Calculated properties

r²SCAN run on Dy5AuTl4 in P4/mmm, (215) surface finished: workfunction = 3.4 eV
TASK run on ScIr2Ga4 in R-3m, (0001) surface, 20.7 Å film finished: workfunction = 4.0 eV
r²SCAN run on V7O13 in P-1, (001) surface, ending in O over V2O, O and O finished: workfunction = 4.7 eV
r²SCAN+SOC run on Hf2Zr2C3 in P-1, (001) surface, 5.6 Å film finished: workfunction = 3.0 eV
r²SCAN run on Fe5Ir in Cmmm, (110) surface, top layer Fe, then Fe, Fe and Ir finished: workfunction = 3.9 eV
r²SCAN run on Ca2Fe2Si2C in C2/m, (100) surface, top layer half a plane of Ca, then Si finished: workfunction = 3.5 eV
r²SCAN run on IrAu4Zn5 in P4/mmm, (001) surface, ending in half a plane of Zn over Au, Zn, Au, Zn and Ir finished: workfunction = 4.3 eV
r²SCAN run on LuNi4Au in F-43m, (111) surface, top layer 3 Ni, then Lu finished: workfunction = 4.8 eV
GGA-PBEsol run on HfFeGaH in P4/nmm, (001) surface finished: workfunction = 4.1 eV
r²SCAN+rVV10 run on In3Se2S2 in C2/m, (201) surface, top layer half a plane of In, then Se finished: workfunction = 4.5 eV
r²SCAN run on Ti4AgAl5 in P4/mmm, (110) surface, 8.0 Å film finished: workfunction = 4.2 eV
r²SCAN run on Zr2AuZn in Pmmn, (110) surface finished: workfunction = 3.9 eV
r²SCAN+rVV10 run on Bi2In2Te5 in P-3m1, (10-10) surface, ending in Te (out of BiTe2) over BiTe (out of BiTe2) and In2Te finished: workfunction = 4.7 eV
r²SCAN run on VFe in Pm-3m, (221) surface finished: workfunction = 4.0 eV
r²SCAN run on Cu3AsO4 in P-43m, (331) surface, top layer CuAs (out of Cu3As), then 2 O and Cu3As finished: workfunction = 4.5 eV
r²SCAN+rVV10 run on AgCuZnGeTe4 in I-4, (001) surface, top layer AgCu, then 2 Te finished: workfunction = 4.7 eV